First-principles data

According to r2SCAN, AgB3O5 in Pna21 has a vibrational free energy (50 K) of 117 meV/atom, a vibrational free energy (100 K) of 116 meV/atom, a vibrational free energy (200 K) of 109 meV/atom, a vibrational free energy (298 K) of 99 meV/atom, a vibrational free energy (600 K) of 39 meV/atom and a vibrational free energy (1000 K) of -88 meV/atom.
According to r²SCAN with HSE06 band edges, the N_O defect in Sm₂O₂(CN₂) in P3̄m1 (remark: 4f levels left out) has a transition level above valence band (+3/+2) of 0.61 eV, a transition level below conduction band (+3/+2) of 4.44 eV, a transition level above valence band (0/-1) of 1.54 eV and a transition level below conduction band (0/-1) of 3.50 eV.
At the r2SCAN level, BaCa₂Zn₆ in P6/mmm shows a resistivity times mean free path along worst axis of 15.1 ×10⁻¹⁶ Ω m².
At the r²SCAN+rVV10 level, In₃BiTe in P2₁/m shows a permittivity at 633 nm (ε1) of 2.1 and a permittivity at 633 nm (ε2) of 31.
According to HSE06+BSE, Ruddlesden-Popper K₃Zn₂F₇ ((100) plane strained biaxially by +2.4%) has a binding energy of the lowest direct exciton of 1.419 eV, an energy of the lowest bright exciton of 6.457 eV and a refractive index at 589 nm with excitons of 1.508.
At the r2SCAN level, Ag₅Al₇ in Pmm2 shows a width of hyperbolic range of 0.00 eV and a mean interband ε2 from 800 to 2500 nm of 86.
According to RPBE, Bi2Fe4O9 in Pbam has a formation energy of -1.2 eV per atom.
According to r²SCAN+U, FeTiTaO6 in P42nm has a sizes of spin moments (with spin-orbit coupling, Fe) of 4.02 μB.
According to r2SCAN, Ba₈Pt₃Au₂ in C2/m has an elastic constant (C11) of 38.6 GPa, an elastic constant (C12) of 13.8 GPa, an elastic constant (C13) of 15.1 GPa, an elastic constant (C22) of 32.4 GPa, an elastic constant (C23) of 17.0 GPa and an elastic constant (C33) of 35.1 GPa.
According to r²SCAN with HSE06 band edges, a Nb₅Si₃ contact on Si(111), with Te segregation (remark: this method failed its lab check) has an electron barrier of 0.33 eV and a hole barrier of 0.79 eV.
At the r2SCAN level, La₂Pt₄Zn₃Sn in P4̄m2 shows a plasma frequency of 3.48 eV, a rms Fermi velocity of 4.06 ×10⁵ m/s, a resistivity times mean free path of 18.0 ×10⁻¹⁶ Ω m², a lowest plasma frequency of 2.43 eV, a highest plasma frequency of 3.90 eV and a resistivity times mean free path along best axis of 14.0 ×10⁻¹⁶ Ω m².
According to PET-OMAD-S (machine-learned potential), Mg₂HgZn₂Te₅ in R3m (shear strain of +2.25% between the [0001] and [112̄0] directions) has a lowest optical phonon at the zone centre (negative if imaginary) of 14.69 cm⁻¹.
According to PBEsol+DMFT at 600 K with a fixed double counting, WCo₃ in P6̄m2 has a magnetic ions' share of the states at the poorer edge of the gap by DMFT, taken as 0 if there is no gap or a wide band sets it of 0.00 %.
According to r2SCAN, La₂HfIr₄Ge₃ in P4̄m2 has an electrons per atom (filled shells, La 5d) of 2.1, a band centre from the Fermi level (filled shells, La 5d) of -2.82 eV, an electrons per atom (filled shells, La 4f) of 0.2, a band centre from the Fermi level (filled shells, La 4f) of -2.12 eV, an electrons per atom (filled shells, Hf 5d) of 2.9 and a band centre from the Fermi level (filled shells, Hf 5d) of -2.99 eV.
At the r2SCAN level, Ba4SrAu2 in Ima2 shows a resistivity times mean free path along worst axis of 64.8 ×10⁻¹⁶ Ω m² and a spin polarisation of current of -15 %.
At the r2SCAN level, TiW₄ in C2/m shows a plasma frequency of 5.62 eV, a rms Fermi velocity of 5.95 ×10⁵ m/s, a resistivity times mean free path of 10.3 ×10⁻¹⁶ Ω m², a lowest plasma frequency of 5.22 eV, a highest plasma frequency of 6.34 eV and a resistivity times mean free path along best axis of 8.13 ×10⁻¹⁶ Ω m².
According to r²SCAN+rVV10, LaSnSb in Cmcm has a mean Bader charge (La) of 1.37 e, a mean Bader charge (Sn) of -0.49 e and a mean Bader charge (Sb) of -0.88 e.
According to r2SCAN, gadolinium hafnate in Pmm2 has a formation energy of -3.8 eV per atom.
At the r²SCAN+rVV10 level, Cu₃Al(001) [Pmmn] on an AlGaN₂(010) [Pmc2₁] [wurtzite (10-10)] substrate shows a shortest distance across of 1.90 Å and an interface dipole of 0.156 eV.
According to r²SCAN+rVV10, BiVO₄(010) [Pbcn] on a BaMg₂Sb₂(0001) [P3̄m1] substrate has a work of separation of 0.77 J/m², a shortest distance across of 2.00 Å and an interface dipole of 0.90 eV.
According to r²SCAN+rVV10, Ag₄Sb₃Se₈ in R3̄m has a plasma frequency of 2.52 eV, a rms Fermi velocity of 3.20 ×10⁵ m/s, a resistivity times mean free path of 26.9 ×10⁻¹⁶ Ω m², a lowest plasma frequency of 2.43 eV, a highest plasma frequency of 2.57 eV and a resistivity times mean free path along best axis of 26.0 ×10⁻¹⁶ Ω m².
At the r²SCAN+rVV10 level, C₆H₁₈Cl₂N₁₈NiO₄ in P3 shows a gap slope with pressure of -11.5 meV/GPa, a calculated gap slope with log volume of 0.27 eV, a calculated least direct gap slope with log volume of -0.73 eV and a hydrostatic bulk modulus of 23.9 GPa.
At the r²SCAN+rVV10 shifted to the HSE06 gap level, SiH₂Se in Pnna shows a refractive index at long wavelengths of 1.98, an electronic permittivity of 3.90, a refractive index at 589 nm of 2.04, a birefringence at long wavelengths of 0.093, a birefringence at 589 nm of 0.106 and a Abbe number of 23.
According to r2SCAN, Y3Rh3Zn in Cmcm has a colour CIELAB (L*) of 77, a colour CIELAB (a*) of 3, a colour CIELAB (b*) of 2 and a colour CIELAB (C*) of 4.
According to r2SCAN, La₂Ni₃IrSi₄ in P4̄m2 has a states at the Fermi level of 0.47 per eV per atom.
At the r2SCAN level, Pt₂As₂O₇ in Fd3̄m shows a calculated least direct gap with spin-orbit coupling of 1.31 eV.
According to r2SCAN, MgGaBO₄ in Cmcm has a formation energy of -2.5 eV per atom.
At the HSE06 level, Rh₃CuIn₄ in P4/mmm shows a formation energy of -0.5 eV per atom.
According to HSE06, the Naᵢ defect in amorphous Ti₃₃.₃₃O₆₆.₆₇ (at.%) (remark: this method failed its lab check; a learned potential made the glass; the carrier often lies away from the defect) has a standard deviation over sites of the transition level above valence band (+1/0) of 0.07 eV.
At the r2SCAN level, HfTi₃ in P6₃/mmc shows a permittivity at 633 nm (ε1) of 2.0 and a permittivity at 633 nm (ε2) of 27.
According to PBEsol, Fr2Tl2I3Br in Pm (+2% uniaxial strain along [001]) has a lowest optical phonon at the zone centre (negative if imaginary) of 14.80 cm⁻¹.
According to HSE06, C2H3AgN4 in C2/c has an electronic permittivity of 3.03, a refractive index of 1.74, a birefringence of 0.210, a reflectance below the gap of 0.073 and an electronic polarisability of 9.63 Å³ per formula unit.